Simulation summary

Crystal  Space group  System  Functional  Heat-carrier mean free path (median) [nm]  Median velocity of the phonons responsible for heat conduction [km/s]  κ-weighted median phonon relaxation time [ps]
tetragonal Al1 Cu1 Mg30 O32  P4/mmm, tetragonal  at 600 K  DFT (r2SCAN)  41  5.9  6.8
tetragonal ordered GaSb₀.₅P₀.₅  P4̄m2, tetragonal  at 300 K  r²SCAN+rVV10  240  2.4  96
Mg7NiSi4O16  P-1  at 300 K  r²SCAN+U  32  4.5  6.8
orthorhombic Cu2 O3  Fdd2, orthorhombic  at 300 K  DFT (r2SCAN)  92  3.3  24
SrFe2O4  P21/m  at 300 K  r²SCAN+U  46  3.3  12
BiNiIn2O6  R3  at 300 K  r²SCAN+U  71  2.7  18
cubic Mn1 Rh2 Se4  Fd3̄m, cubic  at 300 K  DFT (r2SCAN)  130  2.2  48
CN  Pnnm  at 600 K  DFT (r2SCAN)  54  8.7  5.6
monoclinic Nb2 Te3  C2/m, monoclinic  at 600 K  r²SCAN+rVV10  11  1.9  5.0
trigonal Bi4 In2 S9  P3̄c1, trigonal  at 300 K  r²SCAN+rVV10  25  1.6  12
rhombohedral Ba3 O6 Rh1 Y1  R3̄c, rhombohedral  at 600 K  DFT (r2SCAN)  14  2.7  5.0
tetragonal As1 Cu1 Ga2 Te2  I4̄m2, tetragonal  at 300 K  r²SCAN+rVV10  110  2.1  50
orthorhombic Au1 Na1 O2  Cmcm, orthorhombic  at 300 K  DFT (r2SCAN)  11  3.5  2.8
monoclinic Bi2 S1 Te2  P2₁/m, monoclinic  at 300 K  r²SCAN+rVV10  3.8  1.2  3.4
CaCuO2  P4/mmm  at 300 K  DFT (r2SCAN)  10  4.0  2.9
paracelsian-type SrGa₂Si₂O₈  -  at 300 K  DFT (r2SCAN)  36  2.7  13